{"compound": "hexagonal ZnGdSi", "space_group": "P63/mmc", "method": "GGA-PBE", "average volume per atom [Å3/atom]": 20}
{"compound": "monoclinic Cr3F7", "space_group": "C2/m", "method": "r2SCAN+U", "average volume per atom [Å3/atom]": 13}